RuBaGe$_{3}$ (space group I4mm), spin-orbit: if heavy | isotropic Eliashberg theory in r2SCAN | isotropic Eliashberg T$_{c}$ 2.6 K